First-principles data

| Crystal | Symmetry | Theory | Remark | Formation energy [eV per atom] |
|---|---|---|---|---|
| Zn2HgS2Te | P3m1, No. 156 | AM05 | doubtful: it includes the strain energy of another functional's geometry | -0.40 |
| CaBa3SbTe2Cl | Immm, No. 71 | mBEEF | - | -1.88 |
| Rh4Ti4AsP3 | P-43m, No. 215 | r²SCAN | - | -1.07 |
| VHfCSi | R3m, No. 160 | r²SCAN | - | -0.55 |